DFT results

Compound; Space group; Case; Method; Frequency below which phonons contribute 50% of κL [1/cm]; Frequency below which phonons contribute 90% of κL [1/cm]
ZnV2O6; P-1; at 600 K; r²SCAN; 66; 544
LaFe2SnO6; P1, No. 1; at 300 K; r2SCAN+U; 47; 150
LaOBr; P4/nmm; at 300 K; r²SCAN; 62; 329
FeTiTe; F-43m, No. 216; at 300 K; r²SCAN; 88; 225